Simulation summary

When TaGe2 in I4/mmm is calculated with MACE-MPA-0 (machine-learned potential), the unit-cell volume (6 atoms) is 99.39 Å³.

When Bi3 O6 Y1 in R-3 is calculated with r²SCAN, the unit-cell volume (hexagonal axes, Z = 6) is 1038 Å³.

We ran PBEsol on MoMnIrGe in Imm2 (remark: doubtful) and found that its unit-cell volume is 109.1 Å³ and its number of formula units Z is 2.

When GeSi3 in Pmn21 is calculated with PBEsol, the unit-cell volume is 165.1 Å³ and the number of atoms in the cell is 8.

We ran PBE on Al8 Ca1 Eu1 in Cmmm and found that its unit-cell volume (Z = 2) is 423.1 Å³ and its volume per atom is 21.15 Å³.

When F3 Ge1 in Fm-3m is calculated with SCAN+rVV10, the unit-cell volume is 516.3 Å³ and the number of atoms in the cell is 32.

When O3 Sn1 V1 in P4mm is calculated with r²SCAN+rVV10, the unit-cell volume (5 atoms) is 65.75 Å³.

When antifluorite K2ReCl6 in Fm-3m is calculated with PET-OMat-S (machine-learned potential) (remark: not the ground state), the unit-cell volume (36 atoms) is 1019 Å³.

We ran r²SCAN on Cu2 In5 Ti4 in P2/m and found that its unit-cell volume (Z = 1) is 201.5 Å³.

We ran PBEsol on Li5Pd in P-62m and found that its unit-cell volume is 94.00 Å³, its number of atoms in the cell is 6 and its volume per atom is 15.67 Å³.

When C1 Se1 Te3 in Cm is calculated with rev-vdW-DF2, the unit-cell volume is 512.2 Å³ and the number of formula units Z is 4.

When MgIr2CoC in P4/mmm is calculated with rev-vdW-DF2, the unit-cell volume (Z = 1) is 62.93 Å³ and the volume per atom is 12.59 Å³.

When C15 LaRh2 in Fd-3m is calculated with revPBE, the unit-cell volume is 463.9 Å³ and the number of formula units Z is 8.

We ran r²SCAN+rVV10 on BaMg2F6 in Fm-3m and found that its unit-cell volume is 495.0 Å³, its number of formula units Z is 4 and its volume per atom is 13.75 Å³.

When cadmium metasilicate in Cm is calculated with MACE-MPA-0 (machine-learned potential), the unit-cell volume is 249.7 Å³ and the number of formula units Z is 4.

We ran AM05 on O4 Sn1 V1 in Cmmm and found that its unit-cell volume is 133.8 Å³ and its number of formula units Z is 2.

When Sc6InAlN8 in R3m is calculated with PET-OMat-S+D3(BJ) (machine-learned potential), the unit-cell volume (hexagonal axes) is 529.8 Å³ and the number of atoms in the cell is 48.

When PbSnSSe in C2/m is calculated with N12 (remark: doubtful: the cell's symmetry or starting geometry may have kept it from a lower structure), the unit-cell volume is 422.7 Å³ and the number of formula units Z is 4.

We ran PBEsol on Al1 As5 In4 in R3m and found that its unit-cell volume (hexagonal axes) is 813.7 Å³ and its number of formula units Z is 3.

We ran PBEsol on Ca3 P4 Zn4 in Immm and found that its unit-cell volume (22 atoms) is 400.2 Å³.

We ran LDA on copper(I) selenide in Pn-3m and found that its unit-cell volume is 130.3 Å³ and its number of formula units Z is 2.

When Al6 As4 Se4 Zn1 in Pm is calculated with r²SCAN+rVV10, the unit-cell volume is 352.5 Å³ and the number of atoms in the cell is 15.

When Ba1 Zn1 in Pm-3m is calculated with PET-OMat-S (machine-learned potential), the unit-cell volume is 70.17 Å³ and the number of atoms in the cell is 2.

When hexagonal tungsten trioxide in P6/mmm is calculated with MACE-MPA-0 (machine-learned potential), the unit-cell volume (Z = 3) is 188.4 Å³ and the volume per atom is 15.70 Å³.